Calculated properties

[r²SCAN] HfLaN2 (No. 166): crystallographic density D_x = 10.02 g/cm^3, ΔE vs. competing phases = -13 meV atom⁻¹, cohesive energy = 6.74 eV per atom, density of states at the Fermi level = 0.27 per eV per atom
[DD-r2SCANH with spin-orbit coupling] CdP4 (No. 14): DD-r²SCANH E_g(min. direct) − E_g(fundamental) = 0.19 eV
[r²SCAN] chalcopyrite CaGeN2: high-frequency dielectric constant ε_∞ = 5.19, lowest Γ-point optical vibrational wavenumber = 145 cm^-1, frequency of the highest optical mode at the Γ point (LO–TO splitting included) = 822 cm^-1, mean polar phonon frequency = 207 cm^-1
[perturbation theory (r2SCAN)] GaZn2CuS4 (No. 82), temperature: 300, bands: hse06, carriers: holes, doping: 19: optical dielectric constant (AMSET input) = 6.3
[r2SCAN+rVV10] AlBe2LiTe4 (No. 82): magnetic moment = 0.00 Bohr magnetons per atom
[r²SCAN] Ca3Pd2PtP3 (P-62m), wavelength: 865, thickness: 10: minimum plasma energy over polarizations = 2.42 eV, optical transmission window width above the lowest-energy plasmon = 0.00 eV, power reflection coefficient at 865 nm = 55 %, −ε′/ε″ (865 nm) = 1.01, L* colour parameter = 74, a* = 1
[GGA-PBE] SnKCsTe3 (No. 63): cell volume per atom = 48.5 Å³ per atom
[GGA-PBE] HfZr2SiO8 (I-4) (remark: doubtful: it includes the strain energy of another functional's geometry): formation energy = -3.25 eV per atom